First-principles data

PET-MAD-S 1.6 (machine-learned potential) run on TaNb3AsP3 (Cm, no. 8) finished: unit cell volume = 261.1 Å³, number of atoms in the cell = 16
PET-OMat-S (machine-learned potential) run on Cs2PdTe2 (Immm, no. 71) finished: unit cell volume (10 atoms) = 395.9 Å³
GGA-PBEsol run on SrCuZnGe2 (P4/nmm, no. 129) finished: unit cell volume = 189.3 Å³, number of formula units Z = 2
r²SCAN run on BeZn3S4 (R3m, no. 160) finished: unit cell volume (hexagonal axes) = 439.1 Å³, number of formula units Z = 3
r²SCAN run on K2Na3Au5H15 (I4/mmm, no. 139) finished: unit cell volume (100 atoms) = 1260 Å³
GGA-PBEsol run on bct silicon (I4/mmm, no. 139) finished: unit cell volume = 171.3 Å³, number of atoms in the cell = 8
MS0 run on K2SBr6 (Fm-3m, no. 225) finished: unit cell volume = 1127 Å³, number of atoms in the cell = 36
PET-OMat-S (machine-learned potential) run on Mn2GeSe4 (I-42m, no. 121) (remark: doubtful: it relaxed to a cell whose proportions differ from the given one's by over 8%) finished: unit cell volume (Z = 2) = 383.2 Å³
r²SCAN+U run on Rb4U3PuO12 (C2/m, no. 12) finished: unit cell volume = 654.4 Å³, number of formula units Z = 2
MACE-MPA-0 (machine-learned potential) run on Ba2IrC6 (Fm-3m, no. 225) finished: unit cell volume (36 atoms) = 482.3 Å³
r²SCAN run on Co8Ni23Pd (P4/mmm, no. 123) finished: unit cell volume (Z = 1) = 345.0 Å³
r²SCAN+D4 run on BiSb4Te2 (C2/m, no. 12) finished: unit cell volume (14 atoms) = 449.4 Å³, volume per atom = 32.10 Å³
DFT-LDA run on Ca3ZnO4 (Pm-3m, no. 221) finished: unit cell volume = 98.60 Å³, number of formula units Z = 1
r²SCAN run on Lu2ZrO4(SeO4) (I-42m) finished: unit cell volume (Z = 2) = 282.7 Å³, volume per atom = 11.78 Å³
r²SCAN run on CoSnGe (Pc, no. 7) finished: unit cell volume (Z = 16) = 865.4 Å³
r²SCAN run on SrMg2Ir2 (I4/mmm, no. 139) finished: unit cell volume (Z = 2) = 211.4 Å³, volume per atom = 21.14 Å³